Computed values

formula & symmetry & method & result \\
\hline
MgNiSiO4 & Pnma & r²SCAN+U & energy above the hull (EAH) 29 meV per atom; calculated density 4.07 g/cm^3 \\
C4H4Li2O6 & Cc & r²SCAN+rVV10 & energy above the hull (EAH) 128 meV per atom; cohesion energy 4.96 eV/atom; calculated density 1.88 g/cm^3 \\